r²SCAN run on VCu [P4/nmm], at 16 GPa finished: frequency of the lowest Γ-point optical mode (negative values denote imaginary frequencies) = 181.0 cm⁻¹